Computed values

With GGA-PBEsol, we obtain for Zn2SSe (space group P3m1) a unit cell volume of 166.5 Å³ and a number of atoms in the cell of 8.

Calculations on Co2Lu4Mg3 (space group P2/m) with HSE yield a unit cell volume of 204.7 Å³ and a number of formula units Z of 1.

Calculations on Cu4Pd (space group I4/m) with LDA yield a unit cell volume of 116.8 Å³ and a number of formula units Z of 2.

With r²SCAN, we obtain for Mg3N (space group P63/mmc) a unit cell volume (8 atoms) of 135.5 Å³.

Calculations on TiBe2N2 (space group P-3m1) with r²SCAN yield a unit cell volume (5 atoms) of 37.95 Å³.

Calculations on ZnMg5Hg2S4Se4 (space group P1) with PET-OMat-S+D3(BJ) (machine-learned potential) yield a unit cell volume (16 atoms) of 390.7 Å³ and a volume per atom of 24.42 Å³.

Calculations on SnGaPd (space group F-43m) with PET-OMat-S (machine-learned potential) yield a unit cell volume (Z = 4) of 249.5 Å³ and a volume per atom of 20.79 Å³.

Calculations on SrCN2 (space group C2/m) with PET-OMAD-S (machine-learned potential) yield a unit cell volume (8 atoms) of 134.7 Å³ and a volume per atom of 16.84 Å³.

Calculations on bcc Nb with GFN1-xTB (tight binding) yield a unit cell volume (2 atoms) of 38.21 Å³.

With r2SCAN+rVV10, we obtain for CuBS2 (space group P21/c) a unit cell volume of 275.0 Å³ and a number of formula units Z of 4.

Calculations on FeGe2N4 (space group I-42d) with r²SCAN yield a unit cell volume (Z = 4) of 325.4 Å³.

Calculations on Cu3SrBaO5 (space group Amm2) with HSE yield a unit cell volume of 282.5 Å³ and a number of atoms in the cell of 20.

Calculations on Zn3MgNa2K2P4 (space group Fmm2) with HSE yield a unit cell volume of 1052 Å³ and a number of atoms in the cell of 48.

Calculations on SnMg2Te2I2 (space group P-3m1) with r2SCAN+rVV10 yield a unit cell volume (Z = 1) of 222.0 Å³.

With EAM (force field), we obtain for Ag3Cu3Pt2 (space group Fmmm) a unit cell volume of 458.5 Å³ and a number of formula units Z of 4.

Calculations on Pt2NCl (space group P-4m2) with optB88-vdW yield a unit cell volume (Z = 1) of 63.43 Å³.

With PET-MAD-S 1.6 (machine-learned potential), we obtain for HgPbSSe (space group R-3m) a unit cell volume (hexagonal axes) of 605.9 Å³, a number of atoms in the cell of 24 and a volume per atom of 25.24 Å³.

With PET-OMAD-S (machine-learned potential), we obtain for Ga3InP4 (space group R3m) a unit cell volume (hexagonal axes) of 513.7 Å³, a number of atoms in the cell of 24 and a volume per atom of 21.40 Å³.

Calculations on SnCsBr3 (space group R3c) with r²SCAN yield a unit cell volume (hexagonal axes) of 1204 Å³ and a number of atoms in the cell of 30.

Calculations on Si (space group P21/m) with LDA yield a unit cell volume of 201.1 Å³ and a number of atoms in the cell of 10.

Calculations on RuScFeO5 (space group C2/m) with r2SCAN+U yield a unit cell volume of 408.6 Å³, a number of atoms in the cell of 32 and a volume per atom of 12.77 Å³.

With GGA-PBE, we obtain for PbSiO4 (space group C2221) a unit cell volume (Z = 8) of 888.5 Å³.

With HISS, we obtain for Cu4IrTi (space group F-43m) a unit cell volume of 299.8 Å³ and a number of atoms in the cell of 24.

With r2SCANh, we obtain for CoLaO3 (space group C2/c) a unit cell volume (Z = 4) of 227.0 Å³ and a volume per atom of 11.35 Å³.